First-principles data

compound & symmetry & theory & result \\
\hline
TlAcSe2 & R-3m & r²SCAN+rVV10 & hole mass (in the ab plane) 0.45 m_e; hole mass (along c) 0.27 m_e \\
triclinic C$_{15}$H$_{15}$ClN$_2$O$_3$ & P$\bar{1}$ & r²SCAN+rVV10 & hole mass (at 4° from [110]) 2.4 m_e; hole mass (at 22° from a) 7.2 m_e \\
tetragonal K$_2$CuPdF$_6$ & I4/mmm & r2SCAN & hole mass (in the ab plane) 3.2 m_e; hole mass (along c) 0.56 m_e \\
triclinic CuPdCl$_4$ & P$\bar{1}$ & r²SCAN+rVV10 & hole mass (at 15° from the normal to the bc plane) 1.4 m_e; hole mass (at 11° from c) 4.5 m_e; hole mass (at 9° from the normal to the ac plane) 6.7 m_e \\
orthorhombic AlBr$_2$Cl & Amm2 & r²SCAN+rVV10 & hole mass (along b) 1.6 m_e; hole mass (along c) 2.6 m_e; hole mass (along a) 2.6 m_e \\
Ca6As2PCl3 & C2/m & r²SCAN+rVV10 & hole mass (along a) 1.5 m_e; hole mass (along b) 1.5 m_e; hole mass (normal to the ab plane) 3.3 m_e \\
hexagonal Sr$_2$CuAgSb$_2$ & P$\bar{6}$m2 & r²SCAN+rVV10 & hole mass (in the ab plane) 0.11 m_e; hole mass (along c) 0.64 m_e \\
triclinic C$_9$H$_7$NaO$_7$ & P$\bar{1}$ & r²SCAN+rVV10 & hole mass (at 4° from [1−1−1]) 1.3 m_e; hole mass (at 26° from b) 4.6 m_e \\
AuSb2H4F16 & P-1 & r²SCAN+rVV10 & hole mass (at 2° from a) 9.3 m_e \\
Tl2PbCeS4 & P2/m & r²SCAN+rVV10 & hole mass (along b) 0.28 m_e; hole mass (along [101]) 0.47 m_e; hole mass (at 3° from [10−1]) 12 m_e \\
triclinic V$_4$O$_3$F$_9$ & P1 & r²SCAN+U & hole mass (at 15° from [110]) 4.7 m_e; hole mass (at 13° from [1−10]) 6.3 m_e; hole mass (normal to the ab plane) 29 m_e \\
RbCuAuBr6 & P1 & r²SCAN+rVV10 & hole mass (at 6° from [10−1]) 2.9 m_e; hole mass (at 8° from the normal to the ac plane) 7.9 m_e; hole mass (at 25° from [101]) 9.9 m_e \\
monoclinic CaPbAc$_2$O$_6$ & P2$_1$/c & r2SCAN & hole mass (at 15° from the normal to the ab plane) 1.4 m_e; hole mass (along b) 1.5 m_e; hole mass (at 15° from a) 2.1 m_e \\
rhombohedral CaSnSe$_3$ & R$\bar{3}$ & r²SCAN+rVV10 & hole mass (in the ab plane) 0.80 m_e; hole mass (along c) 2.2 m_e \\
hexagonal Ba$_7$H$_{12}$At$_2$ & P$\bar{6}$ & r2SCAN & hole mass (in the ab plane) 3.5 m_e; hole mass (along c) 0.77 m_e \\
triclinic InSn$_2$VCl$_8$ & P$\bar{1}$ & r²SCAN+U+rVV10 & hole mass (at 15° from the normal to the ab plane) 1.3 m_e; hole mass (at 7° from [110]) 6.8 m_e; hole mass (at 13° from [1−10]) 21 m_e \\
CsZn2ScBr8 & R-3 & r²SCAN+rVV10 & hole mass (in the ab plane) 3.4 m_e \\
BaTb2Te4 & Pnma & r²SCAN+rVV10 & hole mass (along a) 0.25 m_e; hole mass (along c) 0.92 m_e; hole mass (along b) 1.6 m_e \\
tetragonal CuMg$_{30}$ZnO$_{32}$ & P4/mmm & r2SCAN & hole mass (along c) 21 m_e \\
triclinic Ba$_{10}$Cu$_5$O$_{17}$ & P$\bar{1}$ & HSE06 & hole mass 1.7 m_e; hole mass in the lightest direction 0.63 m_e; hole mass in the heaviest direction 16 m_e; hole density of states mass 2.7 m_e; effective density of valence states at 300 K 1.1e+20 per cm³ \\
orthorhombic In$_2$SnO$_5$ & Cmcm & r2SCAN & hole mass (along c) 0.79 m_e; hole mass (along a) 4.9 m_e; hole mass (along b) 6.4 m_e \\
tetragonal Cs$_2$OsO$_2$Br$_4$ & I4/mmm & r²SCAN+rVV10 & hole mass (in the ab plane) 1.7 m_e \\
orthorhombic CrVO$_5$ & Pnma & r²SCAN+U & hole mass (along b) 18 m_e; hole mass (along a) 32 m_e; hole mass (along c) 35 m_e \\
orthorhombic Co$_2$OF$_3$ & Cmcm & r²SCAN+U & hole mass (along c) 5.3 m_e; hole mass (along b) 16 m_e; hole mass (along a) 19 m_e \\
triclinic C$_{14}$H$_{13}$NO$_2$ & P$\bar{1}$ & r²SCAN+rVV10 & hole mass (along [011]) 2.2 m_e; hole mass (at 16° from [110]) 16 m_e \\
monoclinic LiTiCl$_4$ & P2/m & r²SCAN+U+rVV10 & hole mass (along b) 1.7 m_e \\
monoclinic CH$_7$CuN$_9$ & C2/c & r²SCAN+rVV10 & hole mass (along a) 0.63 m_e; hole mass (along b) 2.6 m_e; hole mass (normal to the ab plane) 40 m_e \\
orthorhombic yttrium tantalate & Cmc2$_1$ & r2SCAN & hole mass (along a) 1.6 m_e; hole mass (along c) 3.4 m_e; hole mass (along b) 19 m_e \\
trigonal ZnBeTe$_2$ & P3m1 & r²SCAN+rVV10 & hole mass (in the ab plane) 0.55 m_e; hole mass (along c) 1.1 m_e \\
triclinic C$_{22}$H$_{14}$N$_4$O$_4$ & P$\bar{1}$ & r²SCAN+rVV10 & hole mass (at 4° from a) 1.4 m_e; hole mass (at 12° from the normal to the ac plane) 12 m_e \\
monoclinic Na$_3$Tm$_2$BiSe$_6$ & C2/m & r²SCAN+rVV10 & hole mass (at 7° from a) 0.81 m_e; hole mass (along b) 1.0 m_e; hole mass (at 7° from the normal to the ab plane) 6.5 m_e \\
monoclinic RbZn(SO$_4$)Cl & P2$_1$/c & r2SCAN & hole mass (along b) 17 m_e; hole mass (at 23° from the normal to the bc plane) 20 m_e \\